Computed values

According to r²SCAN+rVV10, C12H8N6O2S [C2/c, no. 15] has a distance to the convex hull of 352 meV/atom, a cohesive energy of 5.10 eV per atom and a ρ_calc of 1.69 g cm⁻³. At the DFT-r2SCAN level, VMnFe [P3m1, no. 156] shows a ħω_p of 3.54 eV, a √⟨v_F²⟩ of 3.92 ×10⁵ m/s, a ρ_0 × λ of 16.8 ×10⁻¹⁶ Ω m², a minimum plasma frequency of 2.89 eV, a largest principal plasma frequency of 3.82 eV and a ρλ product along the best axis of 14.5 ×10⁻¹⁶ Ω m². At the a fit to the RPA's screening (on r²SCAN's bands) level, Cu2Ga2Te3S [C2] shows a screening parameter of 1.20 Å⁻¹. At the DFT-r2SCAN level, Cu3As [Pm-3m] shows a color coordinate L* of 72, an a* value of 8, a b* value of -6 and a C*_ab of 10.